{"formula": "RaGa2H", "sg": "P3m1", "xc": "r2SCAN+rVV10", "unit-cell volume [Å³]": 90.92, "number of atoms in the cell": 4, "volume per atom [Å³]": 22.73}
{"formula": "NbRhSb", "sg": "F-43m", "xc": "HISS", "unit cell volume [Å³]": 231.5, "number of atoms in the cell": 12}
{"formula": "NiPdSi4", "sg": "P4/mmm", "xc": "LDA", "unit cell volume (Z = 1) [Å³]": 85.54}
{"formula": "Ca2IrPtO6", "sg": "P-3m1", "xc": "PBEsol", "cell volume V [Å³]": 129.0, "number of formula units Z": 1}
{"formula": "ZnSn2Sb2", "sg": "I4_1/amd", "xc": "r2SCAN+rVV10", "cell volume [Å³]": 637.6, "number of atoms in the cell": 20, "volume per atom [Å³]": 31.88}
{"formula": "Ti4S7Te", "sg": "Pm", "xc": "PBE+D3(BJ)", "unit cell volume [Å³]": 232.3, "number of formula units Z": 1}
{"formula": "CaYAgSe3", "sg": "Cmcm", "xc": "r2SCAN", "unit cell volume (Z = 4) [Å³]": 590.2}
{"formula": "In4Sn", "sg": "R-3m", "xc": "r2SCAN+rVV10", "cell volume V (hexagonal axes, Z = 3) [Å³]": 390.0}